DFT results

- cubic BiAgCs₂Br₆, +1% equibiaxial strain in (001): r2SCAN meta-GGA V/N 36.9 A^3/atom